First-principles data

r2SCAN run on CaCu(CO3)2 in P-1, No. 2 finished: heat of formation = -1.79 eV per atom
r2SCAN run on (001)-oriented InAl7N8 surface in Cm, No. 8, terminated by InAlN2 over Al2N2, from the bulk band edges finished: surface ionization potential = 5.55 eV
PBEsol+U run on zinc molybdate in I41/a, No. 88 finished: computed direct gap Eg,dir = 2.070 eV; vs observed: ZnMoO4 (wolframite, P2/c): band gap = 3.22 eV
r2SCAN run on BiV0.75As0.25O4 in I41/a, random alloy finished: heat of formation = -1.95 eV per atom